DFT results

formula  theory  remark  result
Pt-doped Au4Al (Pt on 2/16 Au sites)  r2SCAN  -  reaction volume change ΔV/V_0 (elements → compound) -1.56 %; formation energy relative to the pure elements -0.286 eV/atom; energy relative to competing phases 0.042 eV/atom
Cu5Sn4 with Zn on 2 of 15 Cu sites  r2SCAN  -  reaction volume change ΔV/V_0 (elements → compound) -4.98 %; formation energy relative to the pure elements -0.0151 eV/atom; energy relative to competing phases 0.045 eV/atom
Pt-doped CuAl (Pt on 4/10 Cu sites)  r2SCAN  -  reaction volume change ΔV/V_0 (elements → compound) 0.04 %; formation energy relative to the pure elements -0.6166 eV/atom; energy relative to competing phases 0.0499 eV/atom
Zn-doped Cu9Al4 (Zn on 6/16 Al sites)  r2SCAN  -  reaction volume change ΔV/V_0 (elements → compound) -2.80 %; formation energy relative to the pure elements -0.165 eV/atom; energy relative to competing phases 0.016 eV/atom
Cu11Sb3 with 11 of 22 Cu atoms replaced by Au and 3 of 6 Sb atoms by Pb  r2SCAN  it fails the test of stability  reaction volume change ΔV/V_0 (elements → compound) -1.74 %; formation energy relative to the pure elements 0.0374 eV/atom; energy relative to competing phases 0.094 eV/atom
NiAl3 with 2 of 8 Ni atoms replaced by Fe and 10 of 24 Al atoms by Ga  r2SCAN  it fails the test of stability  reaction volume change ΔV/V_0 (elements → compound) -7.41 %; formation energy relative to the pure elements -0.277 eV/atom; energy relative to competing phases 0.069 eV/atom
Pt-doped Ni3Al (Pt on 2/15 Ni sites)  r2SCAN  -  reaction volume change ΔV/V_0 (elements → compound) -6.59 %; formation energy relative to the pure elements -0.483 eV/atom; energy relative to competing phases -0.0067 eV/atom
Ni2Ga with 6 of 16 Ni atoms replaced by Cu and 1 of 8 Ga atoms by Al  r2SCAN  -  reaction volume change ΔV/V_0 (elements → compound) -13.4 %; formation energy relative to the pure elements -0.285 eV/atom; energy relative to competing phases 0.027 eV/atom
PtAl with 1 of 12 Pt atoms replaced by Pd and 2 of 12 Al atoms by Ga  r2SCAN  -  reaction volume change ΔV/V_0 (elements → compound) -8.23 %; formation energy relative to the pure elements -1.032 eV/atom; energy relative to competing phases 0.0050 eV/atom
stoichiometric CoGa  r2SCAN  -  reaction volume change ΔV/V_0 (elements → compound) -22.31 %; formation energy relative to the pure elements -35.48 kJ/mol; energy relative to competing phases -10.46 kJ/mol; modulus of elasticity 152.800 GPa; incompressibility 185.4 GPa; isotropic shear modulus G 56.1 GPa
stoichiometric Ni2Al3  r2SCAN  -  reaction volume change ΔV/V_0 (elements → compound) -1.73 %; formation energy relative to the pure elements -309.30 kJ/mol; energy relative to competing phases -12.45 kJ/mol; modulus of elasticity 244.400 GPa; incompressibility 145.4 GPa; isotropic shear modulus G 100.200 GPa
Pb-doped Cu6Sn5 (Pb on 2/10 Sn sites)  r2SCAN  -  reaction volume change ΔV/V_0 (elements → compound) -5.46 %; formation energy relative to the pure elements -0.000206 eV/atom; energy relative to competing phases 0.037 eV/atom
Ag5Zn8 with Al on 3 of 16 Zn sites  r2SCAN  -  reaction volume change ΔV/V_0 (elements → compound) -0.699 %; formation energy relative to the pure elements -0.0166 eV/atom; energy relative to competing phases 0.016 eV/atom
AgZn  r2SCAN  -  reaction volume change ΔV/V_0 (elements → compound) -2.30 %; formation energy relative to the pure elements -5.98 kJ/mol; energy relative to competing phases -0.40 kJ/mol; modulus of elasticity 63.0 GPa; incompressibility 108 GPa; isotropic shear modulus G 22 GPa
stoichiometric Ni2Ga  r2SCAN  -  reaction volume change ΔV/V_0 (elements → compound) -14.6 %; formation energy relative to the pure elements -87.3 kJ/mol; energy relative to competing phases 8.7 kJ/mol; modulus of elasticity 171 GPa; incompressibility 191 GPa; isotropic shear modulus G 63 GPa
Ni3Sn with Sb on 3 of 6 Sn sites  r2SCAN  -  reaction volume change ΔV/V_0 (elements → compound) -18.0 %; formation energy relative to the pure elements -0.125 eV/atom; energy relative to competing phases 0.021 eV/atom